DFT results

Formula; Space group; Case; Functional; Remark; Result
AgNiRhCl6; P-31m; -; rev-vdW-DF2; -; largest on-site spin moment 1.405 μB
Y(CN2)F; P2_1/m; V_N defect, site 2e at 0.56 0.25 0.78; r2SCAN with HSE06 band edges; further charges may be stable; "no-phonon line energy for hole trapping by the defect in charge state 0 3.75 eV; Franck-Condon shift dFC for capture of a hole by a center of charge 0 0.89 eV; mean phonon energy Eph for capture of a hole by the 0 charge state 119 meV; classical barrier ΔEb for non-radiative hole capture in the 0 charge state 2.30 eV; free-to-bound emission peak (radiative hole capture, initial q = 0) 2.86 eV; free-to-bound emission linewidth at 300 K (hole capture in charge state 0) 0.77 eV"
SrAgPoF; P4/nmm; -; r2SCAN; -; effective mass of electrons 0.18 mₑ
Bi3Te2S; P-3m1; bismuth–tellurium anti-site defect pair, charge: 0; r2SCAN+rVV10; -; total energy change on exchanging the positions of two nearby atoms 0.11 eV
K2Na3TlCl6; C2/m; -; r2SCAN+rVV10; -; average volume per atom 26 Å³/atom
Ag2Al2S3Te; C2; -; r2SCAN; -; "lattice constant a 12.04 Å; unit-cell edge length b 5.794 Å; lattice parameter c 6.031 Å; crystallographic density Dx 4.390 g/cm^3; mean distance to the closest neighbouring atom 2.382 Å; lattice parameter β (conventional cell) 117.4 degrees"
EuCa2Sn4; Immm; -; MACE-MPA-0 (machine-learned potential); -; average volume per atom 31 Å³/atom
Ca3Ga2N4; C2/c; Si_Ga defect; HSE06; further charges may be stable; "(-1/+1) charge transition level above the VBM 3.12 eV; (-1/+1) charge transition level below the CBM 0.06 eV"
half-Heusler ErPtSb; -; free holes; HSE06; -; "S (300 K, doping 1e+18 cm⁻³) 439 μV/K; S (300 K, doping 1e+19 cm⁻³) 246 μV/K; S (300 K, doping 1e+20 cm⁻³) 87 μV/K; S (300 K, doping 1e+21 cm⁻³) 23 μV/K"
HfZrS2Te2; -; two-dimensional structure; PBEsol; -; calculated electronic band gap 0.0 eV
Ti3N2; R3m; -; PBEsol; doubtful: two programs disagree under PBEsol; enthalpy of formation -1.6 eV/atom
Ca2RhSn6; Amm2; -; r2SCAN; -; "nearest-neighbour Rh–Sn distance 2.57 Å; Sn–Sn nearest-neighbor distance 2.85 Å; nearest-neighbour Ca–Sn distance 3.29 Å"
In0.9375Ga0.0625P/Zn0.4375Cd0.5625Se heterojunction, (110) orientation, at the in-plane lattice constant of InP; -; -; HSE06 with spin–orbit coupling; this method failed a lab check: barrier for electrons; conduction band offset (Zn0.4375Cd0.5625Se relative to In0.9375Ga0.0625P) -0.085 eV
Cs2KNaTe2; Ibam; -; r2SCAN+rVV10; -; effective mass of electrons 0.27 mₑ
CdZn4Te5; P3m1; -; r2SCAN with spin–orbit coupling; -; "undoped thermopower at 600 K with ∇T along a -474 μV/K; undoped thermopower at 900 K with ∇T along a -382 μV/K; thermopower S (undoped, c direction, 600 K) -1076 μV/K; thermopower S (undoped, c direction, 900 K) -723 μV/K"
AgTiO(PO4); C2/c; -; r2SCAN; -; "single-crystal elastic constant C44 9.0 GPa; single-crystal elastic constant C55 93.1 GPa; single-crystal elastic constant C66 42.6 GPa; single-crystal elastic constant C15 27.8 GPa; single-crystal elastic constant C25 6.9 GPa; single-crystal elastic constant C35 -26.0 GPa"